Computed values

CdSnO2 (P4/nmm) / r2SCAN+D3(BJ) / unit cell volume 127.2 Å³ / number of formula units Z 2
AcPbTlCl6 (Imm2, #44) / r2SCAN+rVV10 / unit cell volume 538.4 Å³ / number of formula units Z 2
MnMgN2 (R-3m, #166) / DFT (r2SCAN) / unit cell volume (hexagonal axes) 109.3 Å³ / number of formula units Z 3
gamma-TiAl (P4/mmm) / SevenNet-l3i5 (machine-learned potential) / unit cell volume (Z = 1) 32.44 Å³
MoV4Ti (F-43m, #216) / AM05 / unit cell volume 336.6 Å³ / number of atoms in the cell 24
PbMgSeTe (Pmn21) / DFT (r2SCAN) (remark: doubtful) / unit cell volume 249.8 Å³ / number of atoms in the cell 8
SnGe5Se5Te (P3m1, #156) / hybrid DFT (HSE06) / unit cell volume (Z = 1) 296.6 Å³
MoAlBeO4 (Pnma, #62) / r2SCAN+U / unit cell volume (Z = 4) 267.1 Å³ / volume per atom 9.540 Å³
V2O5 (vanadium(V) oxide) (P-1, #2) / PET-OMAD-S (machine-learned potential) / unit cell volume (Z = 1) 89.68 Å³
HfTe (P4/nmm) / rVV10 / unit cell volume 103.5 Å³ / number of atoms in the cell 4
NbAl4HfC6 (C2/m, #12) / MACE-MPA-0 (machine-learned potential) / unit cell volume 260.4 Å³ / number of atoms in the cell 24
Ru2LaGeN (Cmcm, #63) / DFT (r2SCAN) / unit cell volume (20 atoms) 325.7 Å³
Nb3SiN (Cmcm) / DFT (r2SCAN) / unit cell volume (Z = 4) 281.8 Å³
La5BaS8 (I-4, #82) / TM / unit cell volume 677.3 Å³ / number of formula units Z 2
FeCuF6 (R-3, #148) / DFT (r2SCAN) / unit cell volume (hexagonal axes, Z = 3) 290.4 Å³ / volume per atom 12.10 Å³
AgAlGeSe4 (I-4) / HSEsol / unit cell volume (14 atoms) 342.6 Å³
SrSnO3 (strontium stannate) (Cmcm, #63) / DFT (r2SCAN) / unit cell volume 264.7 Å³ / number of formula units Z 4 / volume per atom 13.24 Å³
cubic triniobium tin / DFT-PBEsol / unit cell volume 145.4 Å³ / number of formula units Z 2 / volume per atom 18.18 Å³
ZrSi5C3Ge3 (P3m1, #156) / DFT-PBE / unit cell volume (12 atoms) 201.8 Å³ / volume per atom 16.82 Å³
MgCdCaSi2 (I-4m2, #119) / DFT-PBEsol / unit cell volume (Z = 2) 207.6 Å³
AuZn (P-6m2) / hybrid DFT (HSE06) / unit cell volume (2 atoms) 37.53 Å³
CdPd2Sr (R-3m, #166) / DFT (r2SCAN) / unit cell volume (hexagonal axes, Z = 9) 759.6 Å³ / volume per atom 21.10 Å³
NbTiGe (I4/mmm, #139) / DFT (r2SCAN) / unit cell volume 203.4 Å³ / number of formula units Z 4
Mg2Ga2S5 (P-3m1) / r2SCAN+D3(BJ) / unit cell volume (Z = 1) 178.5 Å³
Sr4Pd4Au4As4BiSb3 (I4mm) / DFT (r2SCAN) / unit cell volume (40 atoms) 928.5 Å³
GaFe6B2 (Immm, #71) / DFT (r2SCAN) / unit cell volume (36 atoms) 373.7 Å³
As2Se3 (arsenic selenide) (R-3m, #166) / PBE+D3(BJ) / unit cell volume (hexagonal axes, Z = 3) 335.7 Å³
BiLu2O2 (I4/mmm, #139) / DFT (r2SCAN) / unit cell volume 191.3 Å³ / number of formula units Z 2
MnSrCs2Br6 (P-3m1, #164) / PET-OMat-S (machine-learned potential) / unit cell volume 410.6 Å³ / number of formula units Z 1
Mo3CsS3 (P6_3/m, #176) / DFT (r2SCAN) / unit cell volume 339.8 Å³ / number of atoms in the cell 14
Sn3ZrS6Te2 (Cm, #8) / DFT-PBE / unit cell volume (24 atoms) 659.8 Å³ / volume per atom 27.49 Å³
CaSnZn2O4 (Pmm2) / DFT (LDA) (remark: doubtful: it relaxed to a cell whose proportions differ from the given one's by over 8%) / unit cell volume (8 atoms) 120.4 Å³